Simulation summary

Formula & Space group & Functional & Remark & Magnetic moment [μB/formula unit] \\
\hline
Br$_5$ClCsIrRb & Imm2, No. 44 & HSE12 & another spin order may be lower & 1.00 \\
Br$_4$Cl$_5$P & P1, No. 1 & r2SCAN+rVV10 & - & 0.00 \\
HgAs & P-3m1 & r2SCAN+rVV10 & - & 0.00 \\
MoNb$_3$ & Pm$\bar{3}$n, No. 223 & r2SCAN & - & 0.00 \\